Computed values

TeSe5 (C2), As on Se's site, site 2b at 0 0.95 0.5, in the growth that favours it most by r²SCAN+rVV10 with HSE06 band edges → E_form at the VBM (q = -1) 1.21 eV
SrCaPd2In4 (Amm2, orthorhombic) by r²SCAN (remark: metallic, and in good metals electrons carry most of the heat) → B/G ratio 2.13, longitudinal elastic wave velocity (v_l) 3.72 km/s, S-wave velocity V_S 2.00 km/s, average sound velocity 2.23 km/s, Debye temperature 232 K, theoretical minimum κ_L 0.52 W/m-K
LiIrF6 (R-3, rhombohedral) by r²SCAN → total magnetic moment per atom 0.00 μB/atom
K3Np2TiS6 (C2/m, monoclinic) by r²SCAN → convex hull distance ΔE_hull 39 meV atom⁻¹, cohesive energy (E_coh) 4.63 eV/atom, ρ_calc 4.51 g/cm^3, formation energy with SOC -1.796 eV/atom
Sc2PdAl8 (P4/mmm, tetragonal) by r²SCAN → nearest-neighbour bond length d(Pd–Al) 2.52 Å, NN Al–Al separation 2.84 Å, nearest-neighbour bond length d(Sc–Al) 2.88 Å
a-In18.9Ga11.5Zn8.2Zr2.5O58.8 by r²SCAN+rVV10 (remark: a learned potential made the glass) → glass-limit thermal conductivity at 300 K from Cahill's formula 0.92 W/m-K, glass-limit thermal conductivity from Cahill's formula for T ≫ Θ_D 1.0 W/m-K, longitudinal sound velocity v_l 5.06 km/s, shear-wave velocity V_S 2.54 km/s
Cd2ZnSe2S (Cmc21, orthorhombic), neutral vacancy on the Cd sublattice (VCd), at the Cd-rich extreme by r²SCAN+rVV10 → formation energy 3.83 eV
Co7RhNi2 (P3m1, trigonal) by PBEsol → total magnetic moment per atom 1.32 μB/atom
UWC2 (Pnma, orthorhombic) by r²SCAN → volume per atom 12.7 Å^3/atom
V3Nb/a-ZrO2 by r²SCAN (remark: a learned potential made the glass) → separated-electrode WF 3.84 eV, work per unit area to separate the interface without relaxation 3.60 J m-2
In0.625Al0.375Sb/In0.75Al0.25Sb on InSb(001) by HSE06 + SOC → band offset CBM(In0.75Al0.25Sb) − CBM(In0.625Al0.375Sb) -0.125 eV, band offset VBM(In0.625Al0.375Sb) − VBM(In0.75Al0.25Sb) -0.017 eV, calculated band gap E_g of In0.625Al0.375Sb 0.528 eV, calculated band gap E_g of In0.75Al0.25Sb 0.387 eV
CaCu2O2 (I41/amd, tetragonal) by r²SCAN → calculated E_g (direct) 1.70 eV
C2H4Sb4 (P21/c, monoclinic), (010) plane strained biaxially by -1% by HSE06+D3(BJ) → density of electronic states g(E) within roughly 0.4 eV on either side of the Fermi level 0.119 states/eV per atom
Pb3GeSn2 (P3m1, trigonal) by PBEsol → volume per atom 35.9 Å^3/atom
elpasolite Cs2NaBiCl6 by HSE06 → ε_∞ 2.93, refractive index n 1.71, refractive index anisotropy (Δn) 0.000, R (below E_g) 0.069, electronic polarizability α_e 29.2 Å³ per formula unit
Rb2V4O9 (P42/m, tetragonal) by r²SCAN+U (remark: without LO-TO splitting) → highest-frequency Γ mode without LO–TO splitting 1026 cm-1
γ-Sr2GeSe4, vacancy on the Ge sublattice (VGe), in the growth limit that most favours this defect by r²SCAN+rVV10 with HSE06 band edges → formation energy with the Fermi level at midgap 2.39 eV
Mg4Pd7Ga6 (Im-3m, cubic) by r²SCAN → free-carrier plasma energy without interband screening 5.50 eV, lowest-energy plasmon 14.50 eV, plasmonic figure of merit −ε′/ε″ at 633 nm 0.94, solar absorptance α_s (opaque) 29 %, visible transmittance T_vis at a film thickness of 10 nm 30 %, mean imaginary dielectric constant ε₂ due to interband transitions at wavelengths of 800 to 2500 nm 45
Ta2Co3Si (P63/mmc, hexagonal) by r²SCAN → imaginary dielectric function ε_2 (interband only) at 0.5 eV 100, imaginary dielectric function ε_2 (interband only) at 0.75 eV 68, imaginary dielectric function ε_2 (interband only) at 1 eV 53, imaginary dielectric function ε_2 (interband only) at 1.25 eV 44, imaginary dielectric function ε_2 (interband only) at 1.5 eV 30, imaginary dielectric function ε_2 (interband only) at 2 eV 22
Zr6Zn23Si (Fm-3m, cubic) by r²SCAN → NN Zn–Zn separation 2.50 Å, nearest-neighbour bond length d(Zr–Si) 2.60 Å
LaCuO2(01-12) (R-3m) on a NaHoS2(10-14) (R-3m) substrate by r²SCAN+rVV10 → work of separation 1.02 J m-2, shortest film–substrate distance 2.20 Å, dipole-induced potential shift at the interface -0.82 eV
AgBe4SbO7 (P63mc, hexagonal) by r²SCAN → occupation n_4d per Ag atom 9.9, barycentre of the filled part of the Ag 4d band referenced to the valence band edge E_v -1.17 eV, occupation n_5s per Sb atom 0.7, barycentre of the filled part of the Sb 5s band referenced to the valence band edge E_v -8.93 eV, occupation n_5p per Sb atom 1.1, barycentre of the filled part of the Sb 5p band referenced to the valence band edge E_v -5.60 eV
La2Fe3Co (R-3m, rhombohedral) by r²SCAN + SOC → Co orbital moment for magnetization along the c axis 0.076 μ_B, orbital moment per Co atom (M ∥ a) 0.080 μ_B
spinel MnFe2O4 (Fd-3m) by Boltzmann equation in r²SCAN+U → relative contribution of phonon coherences to the lattice thermal conductivity at 300 K (BTE, r2SCAN+U) 3.04 %, mean fractional phonon linewidth ⟨Γ/ω⟩ at T = 300 K from r²SCAN+U 1.9 %
CrV2ZnN (P4/mmm, tetragonal), fixed CrFe2ZnN cell by r²SCAN (remark: doubtful) → density of electronic states g(E) within roughly 0.2 eV on either side of the Fermi level 0.846 states/eV per atom, Hill shear modulus 92.03 GPa, E_Hill 241.8 GPa, elastic modulus C11 386.8 GPa, elastic modulus C12 139.6 GPa, elastic modulus C13 145.2 GPa
inverse spinel Zn2SnO4 (Imma, orthorhombic), Sb-on-Sn substitution (SbSn) by DD-RSH-CAM → (+1/0) level relative to the valence band maximum 4.28 eV, (+1/0) level's depth below the conduction band minimum 0.03 eV
ZrNbC2 (R-3m, rhombohedral) by r²SCAN → imaginary dielectric function ε_2 (interband only) at 0.5 eV 57, imaginary dielectric function ε_2 (interband only) at 0.75 eV 18, imaginary dielectric function ε_2 (interband only) at 1 eV 10, imaginary dielectric function ε_2 (interband only) at 1.25 eV 8.4, imaginary dielectric function ε_2 (interband only) at 1.5 eV 6.8, imaginary dielectric function ε_2 (interband only) at 2 eV 5.9
Sr6CaHf(BO3)6 (R-3, rhombohedral), F-on-O substitution (FO), Wyckoff position 18f (0.01, 0.26, 0.19) by r²SCAN with HSE06 band edges (remark: further charges may be stable) → (+1/-1) level relative to the valence band maximum 4.92 eV, (+1/-1) level's depth below the conduction band minimum 1.55 eV
L12 NbRh3 by revPBE → elastic modulus C33 385 GPa, elastic modulus C44 175 GPa, elastic modulus C66 175 GPa
TiNbIrPt (Pmmm) by r²SCAN → calculated E_g^SOC 0.00 eV
Ta3W13 (Amm2, orthorhombic) by PET-MAD-S 1.6 (machine-learned potential) → volume per atom 16.3 Å^3/atom
Ca2MoO5 (C2) by r²SCAN → ΔE_f -2.80 eV/atom